Task: estimate the vdW-DF3-opt1 result for the (010) face of monoclinic ordered Sr0.5Ca0.5O2 in C2/m (film thickness 9.5 Å).
Answer: surface electron affinity 1.71 eV

Q: What does r2SCAN meta-GGA give for Sc3GaCN in P-3m1?
A: The mean Bader charge (Sc) is 1.69 e, the mean Bader charge (Ga) is -1.10 e, the mean Bader charge (C) is -2.03 e and the mean Bader charge (N) is -1.94 e.

Task: estimate the r2SCAN+rVV10 result for monoclinic Dy2Y2BICl4 in C2/m.
Answer: energy of formation -1.86 eV/atom

Q: What does r2SCAN+rVV10 shifted to the HSE06 gap give for tetragonal ordered ZnTe0.5Se0.5 in P-4m2?
A: The refractive index at long wavelengths is 2.62, the electronic permittivity is 6.85, the refractive index at 589 nm is 2.90, the birefringence at long wavelengths is 0.009, the birefringence at 589 nm is 0.057 and the onset of direct absorption at 1 per μm is 2.06 eV.

Q: What does HSE06 hybrid DFT give for the point defect U_Cd in rhombohedral Na4CdU3N8 in R-3m?
A: The transition level above valence band (+4/+3) is 0.42 eV and the transition level below conduction band (+4/+3) is 1.86 eV.

Q: What does r2SCAN+rVV10 give for CaMg2As2(0001) grown on Sb2Te3(0001)?
A: The work of separation is 0.483 J/m², the shortest distance across is 2.96 Å and the interface dipole is -0.453 eV.

Q: What does r2SCAN+U give for triclinic CaY3Ti4O12 in P1?
A: The hole mass (along c) is 4.4 m_e, the hole mass (at 13° from [1−10]) is 7.9 m_e and the hole mass (at 16° from [110]) is 11 m_e.

Q: What does r2SCAN+rVV10 give for monoclinic Li5Be4Mo8Si12N32 in C2/m?
A: The bulk modulus is 146 GPa.

Task: estimate the HSE06 with spin–orbit coupling result for stannite Ag2CdSnS4.
Answer: undoped Seebeck coefficient with scattering by density of states (900 K) -724 μV/K

Task: estimate the DFT-LDA result for Ta3Ti3WIr5 in Cmm2.
Answer: density of states within about 0.4 eV of the Fermi level 0.684 states/eV per atom

Task: estimate the r2SCAN meta-GGA result for YCu6O8 in Fm-3m.
Answer: mean spins with what they induce (Cu) 0.58 μB

Q: What does r2SCAN meta-GGA give for orthorhombic RbPtO2 in Cmcm?
A: The elastic constant (C11) is 19.9 GPa, the elastic constant (C12) is 22.9 GPa, the elastic constant (C13) is 14.9 GPa, the elastic constant (C22) is 63.8 GPa, the elastic constant (C23) is 27.4 GPa and the elastic constant (C33) is 206 GPa.

Q: What does r2SCAN meta-GGA give for NdPt2Si2 in I4/mmm (remark: doubtful: the cell isn't fully relaxed)?
A: The volume is 17.7 Å³/atom.

Task: estimate the DFT (PBEsol) result for CrTi3C2N2 in P3m1.
Answer: volume 9.5 Å³/atom

Task: estimate the r2SCAN with HSE06 band edges result for the La5Si3/Si(001) contact, with interfacial S (remark: this method failed its lab check).
Answer: electron barrier 0.29 eV and hole barrier 0.83 eV

Task: estimate the rev-vdW-DF2 result for hexagonal SrPdSb in P-6m2.
Answer: lowest optical phonon at the zone centre (negative if imaginary) 75.71 cm⁻¹

Task: estimate the r2SCAN+rVV10 shifted to the HSE06 gap result for ZrSe3 in Cmcm.
Answer: refractive index at 589 nm (along a) 4.03, refractive index at 589 nm (along b) 3.18 and refractive index at 589 nm (along c) 3.56

Q: What does SCAN give for monoclinic Sr2Y2O5 in C2/m?
A: The computed smallest direct gap is 3.867 eV.

Q: What does HSE06 hybrid DFT give for rhombohedral Cs2InBiI6 in R3 (in the unit cell of Rb2InBiI6)?
A: The computed band gap is 1.15 eV.

Q: What does r2SCAN meta-GGA give for LaSc2Ga3 in P4/mmm?
A: The electrons per atom (filled shells, Ga 4s) is 1.2, the band centre from the Fermi level (filled shells, Ga 4s) is -6.39 eV, the electrons per atom (filled shells, Ga 4p) is 2.2 and the band centre from the Fermi level (filled shells, Ga 4p) is -2.27 eV.

Task: estimate the r2SCAN meta-GGA result for orthorhombic NbRh5 in Cmmm.
Answer: lowest optical phonon at the zone centre (negative if imaginary) 145.5 cm⁻¹

Q: What does HSE06+BSE give for rhombohedral MgGa2HfO6 in R3 (under uniaxial strain of -1.2% in the [11-20] direction)?
A: The refractive index at 589 nm with excitons is 2.064.

Q: What does r2SCAN+rVV10 shifted to the HSE06 gap give for monoclinic CsBiBeS3 in P21/m?
A: The refractive index at long wavelengths is 2.41, the electronic permittivity is 5.83, the refractive index at 589 nm is 2.59, the birefringence at long wavelengths is 0.235, the birefringence at 589 nm is 0.315 and the Abbe number is 9.8.

Q: What does HSE06 with spin–orbit coupling give for holes in rhombohedral MgTe in R3m?
A: The Seebeck coefficient at 900 K (doping 1e+18 per cm³) is 685 μV/K, the Seebeck coefficient at 900 K (doping 1e+19 per cm³) is 487 μV/K, the Seebeck coefficient at 900 K (doping 1e+20 per cm³) is 291 μV/K and the Seebeck coefficient at 900 K (doping 1e+21 per cm³) is 117 μV/K.

Q: What does r2SCAN meta-GGA give for InNbO4 in Pnc2 (at 300 K)?
A: The lattice thermal conductivity is 8.7 W/(m K), the isotopically pure lattice thermal conductivity is 8.7 W/(m K), the lattice thermal conductivity in 100 nm grains is 5.5 W/(m K), the lattice thermal diffusivity is 3.4 mm²/s, the isochoric heat capacity is 2.60 MJ/(m³ K) and the heat capacity weighted anharmonic linewidth percent of frequency is 1.7.

Task: estimate the r2SCAN meta-GGA result for tetragonal SrAu6Si2 in P4/mmm.
Answer: states at the Fermi level per eV per atom of its element (Sr 4d) 0.25, states at the Fermi level per eV per atom of its element (Au 5d) 0.078 and states at the Fermi level per eV per atom of its element (Si 3p) 0.29

Task: estimate the r2SCAN+U result for trigonal Ac3ZnFe2O9 in P-3m1.
Answer: field gradient Vzz (Zn) -0.19 ×10²¹ V/m², field gradient's asymmetry (Zn) 0.00, quadrupole coupling size (Zn) 0.554 MHz, highest NQR line (Zn) 0.166 MHz, field gradient Vzz (Fe) 0.25 ×10²¹ V/m² and field gradient's asymmetry (Fe) 0.00

Q: What does HSE06 with spin–orbit coupling give for holes in cubic Ba2ZrGeO6 in Fm-3m?
A: The Seebeck coefficient at 900 K (doping 1e+18 per cm³) is 847 μV/K, the Seebeck coefficient at 900 K (doping 1e+19 per cm³) is 649 μV/K, the Seebeck coefficient at 900 K (doping 1e+20 per cm³) is 451 μV/K and the Seebeck coefficient at 900 K (doping 1e+21 per cm³) is 253 μV/K.

Q: What does r2SCAN+rVV10 give for tetragonal Al2BiAs in I-42d (temperature: 300 K)?
A: The median free path (heat carriers) is 350 nm, the median speed (heat carriers) is 2.1 km/s and the median lifetime (heat carriers) is 150 ps.

Task: estimate the r2SCAN with HSE06 band edges result for the point defect V_Fe in triclinic FeSi4P4 in P1.
Answer: transition level above valence band (0/-1) 1.45 eV, transition level below conduction band (0/-1) 0.42 eV, transition level above valence band (-1/-2) 1.74 eV and transition level below conduction band (-1/-2) 0.13 eV

Task: estimate the r2SCAN+rVV10 result for monoclinic SnN2Se2 in C2/m.
Answer: energy of formation -0.27 eV/atom

Q: What does r2SCAN meta-GGA give for tetragonal Sr3Sc2O6 in I4/mmm?
A: The hole mass (in the ab plane) is 0.90 m_e.